According to r2SCAN + SOC, conduction-band electrons in RbY(SeO3)Cl2 (P-1, no. 2) (remark: The electrons are so heavy that they may hop rather than move in bands, which the calculation assumes) has a peak relaxation-time-normalized power factor at 300 K of 13 ×10¹⁰ W/(m K² s), a peak relaxation-time-normalized power factor at 600 K of 20 ×10¹⁰ W/(m K² s) and a peak relaxation-time-normalized power factor at 900 K of 22 ×10¹⁰ W/(m K² s).
According to HSE06 + SOC, conduction-band electrons in Ca3Te2Se (Immm, no. 71) has a peak relaxation-time-normalized power factor at 300 K of 10 ×10¹⁰ W/(m K² s), a peak relaxation-time-normalized power factor at 600 K of 27 ×10¹⁰ W/(m K² s) and a peak relaxation-time-normalized power factor at 900 K of 46 ×10¹⁰ W/(m K² s).
At the HSE06 + SOC level, electrons in Ca2HfSnO6 (P21/c) shows a peak relaxation-time-normalized power factor at 300 K of 9.1 ×10¹⁰ W/(m K² s), a peak relaxation-time-normalized power factor at 600 K of 30 ×10¹⁰ W/(m K² s) and a peak relaxation-time-normalized power factor at 900 K of 53 ×10¹⁰ W/(m K² s).
According to HSE06 + SOC, conduction-band electrons in In2GeTe (I-42d, no. 122) has a peak thermoelectric power factor per relaxation time at 900 K for a thermopower magnitude of 100 μV/K or more of 3.6 ×10¹⁰ W/(m K² s).
At the r2SCAN + SOC level, conduction-band electrons in AlGeP (P3m1, no. 156) (remark: The undoped crystal's own electrons and holes change the coefficient by 10 μV/K or more up to 10¹⁸ per cm³ at 900 K, and the second set's often at heavier doping and lower temperature too. Those values hang on the gap, and on giving electrons and holes the same relaxation time. r2SCAN usually makes a gap too narrow. HSE06 gives these bands a gap of 1.20 eV) shows a peak relaxation-time-normalized power factor at 300 K of 15 ×10¹⁰ W/(m K² s), a peak relaxation-time-normalized power factor at 600 K of 44 ×10¹⁰ W/(m K² s) and a peak relaxation-time-normalized power factor at 900 K of 86 ×10¹⁰ W/(m K² s).
According to HSE06 + SOC, electrons in LaAl(BO3)2 (R-3) has a peak relaxation-time-normalized power factor at 600 K of 38 ×10¹⁰ W/(m K² s).
At the r2SCAN + SOC level, conduction-band electrons in wurtzite InP (P6_3mc, no. 186) shows a peak relaxation-time-normalized power factor at 300 K of 1.8 ×10¹⁰ W/(m K² s), a peak relaxation-time-normalized power factor at 600 K of 8.1 ×10¹⁰ W/(m K² s) and a peak relaxation-time-normalized power factor at 900 K of 26 ×10¹⁰ W/(m K² s).
At the HSE06 + SOC level, electrons in Mg3Si9B36C (R3m) shows a peak relaxation-time-normalized power factor at 300 K of 8.6 ×10¹⁰ W/(m K² s), a peak relaxation-time-normalized power factor at 600 K of 21 ×10¹⁰ W/(m K² s) and a peak relaxation-time-normalized power factor at 900 K of 34 ×10¹⁰ W/(m K² s).